First-principles data

r2SCAN run on AlZnRh2 in Pmma, No. 51 finished: quadrupole coupling size (Al) = 1.70 MHz, highest NQR line (Al) = 0.452 MHz
r2SCAN+rVV10 run on BiZnSr2As in P2_1/m, No. 11 finished: quadrupole coupling size (Bi) = 177 MHz, highest NQR line (Bi) = 26.9 MHz, field gradient Vzz (As) = 9.27 ×10²¹ V/m², field gradient's asymmetry (As) = 0.91, quadrupole coupling size (As) = 69.7 MHz, highest NQR line (As) = 39.3 MHz
r2SCAN run on Ir2KAs2 in I4/mmm, No. 139 finished: quadrupole coupling size (As) = 52.8 MHz, highest NQR line (As) = 26.4 MHz
r2SCAN+rVV10 run on Sr2ZnSbAs in P21/m finished: quadrupole coupling size (Sb) = 102 MHz, highest NQR line (Sb) = 28.3 MHz, field gradient Vzz (As) = -9.59 ×10²¹ V/m², field gradient's asymmetry (As) = 0.96, quadrupole coupling size (As) = 72.1 MHz, highest NQR line (As) = 41.3 MHz
r2SCAN run on Hf2ZrNi in P4/mmm finished: quadrupole coupling size (Zr) = 6.62 MHz, highest NQR line (Zr) = 1.99 MHz, field gradient Vzz (Ni) = -0.85 ×10²¹ V/m², field gradient's asymmetry (Ni) = 0.00, quadrupole coupling size (Ni) = 3.31 MHz, highest NQR line (Ni) = 1.66 MHz
r2SCAN+rVV10 run on Ga2InBa2Sb4 in C2/m, No. 12 finished: quadrupole coupling size (In) = 66.9 MHz, highest NQR line (In) = 11.1 MHz, field gradient Vzz (Ga) = -2.81 ×10²¹ V/m², field gradient's asymmetry (Ga) = 0.96, quadrupole coupling size (Ga) = 11.6 MHz, highest NQR line (Ga) = 6.63 MHz
r2SCAN run on Ag2LaSrGe2 in P-3m1, No. 164 finished: quadrupole coupling size (Ge) = 21.1 MHz, highest NQR line (Ge) = 3.52 MHz
r2SCAN run on NaBi(CO3)2 in Pmc21 finished: quadrupole coupling size (Bi) = 57.6 MHz, highest NQR line (Bi) = 9.42 MHz